Crystal  Symmetry  Functional  Density of states within about 0.2 eV of the Fermi level [states/eV per atom]
Mg4BaGe2Si  P4/mmm  SG4  0.216